Compound  Symmetry  Theory  Result
monoclinic GeO2  No. 9  r²SCAN  electron density-of-states effective mass 0.48 mₑ; effective density of states in the conduction band at 300 K 8.4e+18 cm⁻³; splitting between the lowest and second-lowest conduction bands 1.72 eV; effective mass of holes 5.5 mₑ; density-of-states mass m_d* for holes 18 mₑ; effective density of states for holes at T = 300 K 2e+21 cm⁻³
monoclinic Mg3Rb2F8  No. 12  r²SCAN  electron density-of-states effective mass 0.58 mₑ; effective density of states in the conduction band at 300 K 1.1e+19 cm⁻³; splitting between the lowest and second-lowest conduction bands 2.42 eV; effective mass of holes 19 mₑ; density-of-states mass m_d* for holes 20 mₑ; effective density of states for holes at T = 300 K 2.3e+21 cm⁻³
rhombohedral LiGeF3  No. 148  r2SCAN+rVV10  electron density-of-states effective mass 4.7 mₑ; effective density of states in the conduction band at 300 K 2.5e+20 cm⁻³; splitting between the lowest and second-lowest conduction bands 1.40 eV; effective mass of holes 1.3 mₑ; density-of-states mass m_d* for holes 1.2 mₑ; effective density of states for holes at T = 300 K 3.5e+19 cm⁻³
tetragonal MnLiP  No. 129  r²SCAN  electron density-of-states effective mass 6.7 mₑ; effective density of states in the conduction band at 300 K 4.3e+20 cm⁻³; energy distance to the next-lowest conduction band with the same spin orientation 0.00 eV; effective mass of holes 1.0 mₑ; density-of-states mass m_d* for holes 2.6 mₑ; effective density of states for holes at T = 300 K 1.1e+20 cm⁻³
monoclinic In2MoO10Te2  No. 14  r2SCAN+rVV10  electron density-of-states effective mass 2.5 mₑ; effective density of states in the conduction band at 300 K 9.7e+19 cm⁻³; splitting between the lowest and second-lowest conduction bands 0.00 eV; effective mass of holes 12 mₑ; density-of-states mass m_d* for holes 11 mₑ; effective density of states for holes at T = 300 K 9.7e+20 cm⁻³
tetragonal SrCu2B2O6  No. 121  r²SCAN  electron density-of-states effective mass 5.0 mₑ; effective density of states in the conduction band at 300 K 2.8e+20 cm⁻³; energy distance to the next-lowest conduction band with the same spin orientation 0.13 eV; effective mass of holes 28 mₑ; density-of-states mass m_d* for holes 18 mₑ; effective density of states for holes at T = 300 K 2e+21 cm⁻³
rhombohedral Dy3CeRb3Se8  No. 166  r2SCAN+rVV10  electron density-of-states effective mass 29 mₑ; effective density of states in the conduction band at 300 K 3.9e+21 cm⁻³; splitting between the lowest and second-lowest conduction bands 0.17 eV; effective mass of holes 1.1 mₑ; density-of-states mass m_d* for holes 2.3 mₑ; effective density of states for holes at T = 300 K 8.7e+19 cm⁻³
monoclinic V2ZnSrO7  No. 14  r²SCAN  electron density-of-states effective mass 3.5 mₑ; effective density of states in the conduction band at 300 K 1.6e+20 cm⁻³; splitting between the lowest and second-lowest conduction bands 0.01 eV; effective mass of holes 5.7 mₑ; density-of-states mass m_d* for holes 9.2 mₑ; effective density of states for holes at T = 300 K 7e+20 cm⁻³